Computed values

TlP3O9 (Cc) was studied in DFT (r2SCAN), where its calculated band gap equals 3.61 eV.